Ta2FeRh [P4/mmm] by DFT-r2SCAN => permittivity at 633 nm (ε1) -0.11, permittivity at 633 nm (ε2) 20
HfNiRuGa [F-43m] by DFT-r2SCAN => permittivity at 633 nm (ε1) 7.5, permittivity at 633 nm (ε2) 17
BaAuIn₂Al [#107] by DFT-r2SCAN => permittivity at 633 nm (ε1) -6.9, permittivity at 633 nm (ε2) 15
Pd₄Cu₃Sb₂ [#12] by DFT-r2SCAN => permittivity at 633 nm (ε1) -4.1, permittivity at 633 nm (ε2) 12
YCo₂P₂ [#129] by DFT-r2SCAN => permittivity at 633 nm (ε1) 5.0, permittivity at 633 nm (ε2) 15
NbV₂S [#63] by DFT-r2SCAN => permittivity at 633 nm (ε1) 0.05, permittivity at 633 nm (ε2) 26
PtAsS [Pca21] by DFT-r2SCAN => permittivity at 633 nm (ε1) 8.9, permittivity at 633 nm (ε2) 7.4
Sr₃Pt₂Ge₂ [#71] by DFT-r2SCAN => permittivity at 633 nm (ε1) -0.18, permittivity at 633 nm (ε2) 13
Er₅S₇ [#12] by DFT-r2SCAN => permittivity at 633 nm (ε1) 4.2, permittivity at 633 nm (ε2) 1.5
Nb₄Ru₄Ir [#139] by DFT-r2SCAN => permittivity at 633 nm (ε1) 3.0, permittivity at 633 nm (ε2) 33
Sc₁₂Cu₆Sn [#204] by DFT-r2SCAN => permittivity at 633 nm (ε1) -5.0, permittivity at 633 nm (ε2) 21
YScAgAu [#99] by DFT-r2SCAN => permittivity at 633 nm (ε1) -4.1, permittivity at 633 nm (ε2) 7.5
Ba₄Rh₂AgZn [#187] by r²SCAN+rVV10 => permittivity at 633 nm (ε1) 1.6, permittivity at 633 nm (ε2) 14
La₂ScNiRh₂Sn₃ [#38] by DFT-r2SCAN => permittivity at 633 nm (ε1) 3.5, permittivity at 633 nm (ε2) 23
BaRhZn₃ [#12] by DFT-r2SCAN => permittivity at 633 nm (ε1) -4.9, permittivity at 633 nm (ε2) 14
Heusler Ni₂MnSb by DFT-r2SCAN => permittivity at 633 nm (ε1) 5.5, permittivity at 633 nm (ε2) 11
MnAuZn₂ [#139] by DFT-r2SCAN => permittivity at 633 nm (ε1) -6.1, permittivity at 633 nm (ε2) 13
SrY₃Co [#221] by DFT-r2SCAN => permittivity at 633 nm (ε1) -4.0, permittivity at 633 nm (ε2) 18
YRhPtIn [#216] by DFT-r2SCAN => permittivity at 633 nm (ε1) -2.3, permittivity at 633 nm (ε2) 10
Ce₃YN₄ [#65] by DFT-r2SCAN => permittivity at 633 nm (ε1) 8.1, permittivity at 633 nm (ε2) 4.0
TiSb₂ [#12] by DFT-r2SCAN => permittivity at 633 nm (ε1) 9.8, permittivity at 633 nm (ε2) 21
La4PtAsTe2 [P2/m] by r²SCAN+rVV10 => permittivity at 633 nm (ε1) 6.6, permittivity at 633 nm (ε2) 4.2
ScRhPdSn [F-43m] by DFT-r2SCAN => permittivity at 633 nm (ε1) 0.60, permittivity at 633 nm (ε2) 10
HfTiAs [#129] by DFT-r2SCAN => permittivity at 633 nm (ε1) 0.31, permittivity at 633 nm (ε2) 20